Computed values

Crystal, Space group, Functional, Remark, ΔE_f [eV atom⁻¹]
orthorhombic Mg₂GaPN₄, "Pmn2₁, No. 31", r2SCAN+rVV10, -, -1.0
trigonal Ga₅Al₃N₆As₂, "P3m1, No. 156", r2SCAN-L, doubtful: it includes the strain energy of another functional's geometry, -0.5